DFT results

We ran PBEsol on GaGdO3 (space group C2/m) and found that its mean distance from Ga to its 4 nearest neighbours is 1.949 Å and its mean distance from Gd to its 4 nearest neighbours is 2.261 Å.